Simulation summary

compound & space group & functional & result \\
\hline
tetragonal LiAgGa$_{2}$Te$_{4}$ & I-4 & r²SCAN & conventional cell volume 483.3 Å³; number of formula units Z 2; volume per atom 30.20 Å³ \\
trigonal Co$_{5}$Pd$_{4}$Ni & P3m1 & PET-OMat-S (machine-learned potential) & unit cell volume 128.7 Å³; number of formula units Z 1; volume per atom 12.87 Å³ \\
hexagonal TaVB$_{4}$ & P6/mmm & MS-B86bl & volume of the unit cell 51.02 Å³; number of formula units Z 1; volume per atom 8.503 Å³ \\
ScInN2 & R-3m & GGA-PBEsol & unit cell volume (hexagonal axes) 142.1 Å³; number of atoms in the cell 12; volume per atom 11.84 Å³ \\
trigonal InGa$_{3}$P$_{2}$As$_{2}$ & P3m1 & GFN1-xTB (tight binding) & unit cell volume 188.8 Å³; number of formula units Z 1 \\
orthorhombic Cs$_{4}$Au$_{2}$PSb & Amm2 & TM & volume of the unit cell 587.5 Å³; number of formula units Z 2; volume per atom 36.72 Å³ \\
trigonal TiNbAlC & P-3m1 & GGA-PBEsol & unit cell volume (8 atoms) 111.9 Å³; volume per atom 13.99 Å³ \\
rhombohedral MgPb$_{3}$SeTe$_{3}$ & R3m & vdW-DF-C09 & unit cell volume (hexagonal axes, 24 atoms) 936.0 Å³; volume per atom 39.00 Å³ \\
CuAgZnSiSe2Te2 & C2 & HSE & volume of the conventional unit cell (16 atoms) 409.9 Å³; volume per atom 25.62 Å³ \\
orthorhombic MgSnO$_{2}$ & Pmn2$_{1}$ & GGA-PBEsol & unit cell volume 116.8 Å³; number of atoms in the cell 8 \\
monoclinic Y$_{2}$S$_{2}$Se & C2/m & MACE-MPA-0+D3(BJ) (machine-learned potential) & cell volume V 521.5 Å³; number of atoms in the cell 20 \\
tetragonal ScYAl$_{2}$O$_{6}$ & P4/mmm & GGA-PBE & unit-cell volume 99.60 Å³; number of formula units Z 1; volume per atom 9.960 Å³ \\
trigonal BeMoO$_{4}$ & P3$_{1}$21 & r²SCAN & cell volume V (Z = 3) 257.0 Å³ \\
tetragonal Cd$_{4}$ZnSe$_{5}$ & I-4m2 & AM05 & cell volume V 551.1 Å³; number of formula units Z 2 \\
triclinic LiAg$_{2}$PdCl$_{6}$ & P1 & r²SCAN & unit cell volume (10 atoms) 229.1 Å³; volume per atom 22.91 Å³ \\
trigonal RbLiGeF$_{6}$ & P312 & GGA-PBEsol & cell volume 140.1 Å³; number of formula units Z 1; volume per atom 15.57 Å³ \\